crystalline AgAl on an Al2O3 substrate, with 2 O/nm² at the interface | r²SCAN (remark: a learned potential made the glass; this method failed its lab check) | effective work function: 4.064 eV
crystalline Zr3HfN4 on a ZrO2 substrate, with 2 O/nm² at the interface | r²SCAN (remark: a learned potential made the glass; this method failed its lab check) | effective work function: 3.599 eV
Ir3W on an Al2O3 substrate | r²SCAN (remark: a learned potential made the glass; this method failed a lab check: effective work function on HfO₂) | effective work function: 4.689 eV
Zr3Ti on a HfO2 substrate | r²SCAN (remark: a learned potential made the glass; this method failed a lab check: effective work function on HfO₂) | effective work function: 3.558 eV
Pd3Ni on amorphous ZrO2 | r²SCAN (remark: a learned potential made the glass; this method failed a lab check: effective work function on HfO₂) | effective work function: 4.84 eV
crystalline Cr on a ZrO2 substrate, with 2 O/nm² at the interface | r²SCAN (remark: a learned potential made the glass; this method failed its lab check) | effective work function: 3.836 eV
crystalline Re3Cu on a HfO2 substrate, with 7 O/nm² at the interface | r²SCAN (remark: a learned potential made the glass; this method failed its lab check) | effective work function: 5.102 eV
OsRu on a HfO2 substrate | r²SCAN (remark: a learned potential made the glass; this method failed a lab check: effective work function on HfO₂) | effective work function: 4.430 eV
largely disordered BeTi on a ZrO2 substrate, with 7 O/nm² at the interface | r²SCAN (remark: a learned potential made the glass; this method failed its lab check) | effective work function: 3.501 eV
W3Tl on a HfO2 substrate | r²SCAN (remark: a learned potential made the glass; this method failed a lab check: effective work function on HfO₂) | effective work function: 4.210 eV
crystalline Hf3Lu on amorphous ZrO2 with 2 O/nm² between them | r²SCAN (remark: a learned potential made the glass; this method failed its lab check) | effective work function: 3.503 eV
Os3Sr on amorphous ZrO2 | r²SCAN (remark: a learned potential made the glass; this method failed a lab check: effective work function on HfO₂) | effective work function: 3.57 eV
InZr on amorphous ZrO2 | r²SCAN (remark: a learned potential made the glass; this method failed a lab check: effective work function on HfO₂) | effective work function: 3.81 eV
MgPb on an Al2O3 substrate | r²SCAN (remark: a learned potential made the glass; this method failed a lab check: effective work function on HfO₂) | effective work function: 3.46 eV
Cr3Si on a ZrO2 substrate | r²SCAN (remark: a learned potential made the glass; this method failed a lab check: effective work function on HfO₂) | effective work function: 4.099 eV
crystalline Ir3Ti on an Al2O3 substrate | r²SCAN (remark: a learned potential made the glass; this method failed its lab check) | effective work function: 4.888 eV